DFT results

| formula | space group | functional | remark | result |
|---|---|---|---|---|
| B2 LaMg | Pm-3m | GGA-PBEsol | - | cell volume V (Z = 1) 59.57 Å³; volume per atom 29.78 Å³ |
| Ta3Mo5 | Imm2 | PET-OMAD-S (machine-learned potential) | - | cell volume V (Z = 2) 257.4 Å³ |
| Li$_2$AgAl | F-43m | GGA-PBEsol | - | conventional cell volume 243.8 Å³; number of formula units Z 4 |
| AgBiOSe | P4/nmm | r²SCAN | - | unit cell volume 152.8 Å³; number of formula units Z 2 |
| FePTe$_3$ | C2/m | r2SCAN+rVV10 | doubtful: it relaxed to a cell whose proportions differ from the given one's by over 8% | unit cell volume 505.2 Å³; number of formula units Z 4 |
| Hf2CN | Pmmn | r²SCAN | - | cell volume V 96.46 Å³; number of atoms in the cell 8 |
| RbAg$_2$RhF$_6$ | R-3 | r2SCAN+D3(BJ)-ATM+SOC | - | cell volume (hexagonal axes) 487.8 Å³; number of atoms in the cell 30; volume per atom 16.26 Å³ |
| Sr$_2$Pd | I4/mmm | AM05 | - | conventional cell volume 202.0 Å³; number of atoms in the cell 6 |
| TiMoN$_2$ | P6$_3$/mmc | WC | - | unit cell volume 77.76 Å³; number of formula units Z 2 |
| Sm$_2$Fe$_{17}$B$_3$ | R-3m | GGA-PBE | - | cell volume V (hexagonal axes) 832.3 Å³; number of formula units Z 3 |
| NaDyW₂O₈ | I4̄ | HSE | - | unit cell volume (24 atoms) 305.3 Å³; volume per atom 12.72 Å³ |
| CaGdMg$_2$ | P4/mmm | r2SCAN+rVV10 | - | cell volume (4 atoms) 117.6 Å³ |